hybrid DFT (HSE06) predicts that Zn3BeS4 [Pm] has a computed smallest direct gap of 3.93 eV. DFT (r2SCAN) gives cubic Zr6Fe14Co8Zn [F-43m] a maximum local moment m_max of 2.82 μB, a net magnetization of 1.28 T, an absolute DOS spin polarization at E_F of 34 % and an energetic preference for ferromagnetism over the lowest-lying alternative ordering of 175 meV per magnetic atom. r2SCAN+rVV10 gives trigonal K3Bi2Br9 [P321] a net spin moment of 0.0 μB per atom. DFT (r2SCAN) predicts that tetragonal Fe4ZrN5 [I-4] (ISPIN = 1) has an E_f of -0.3 eV atom⁻¹.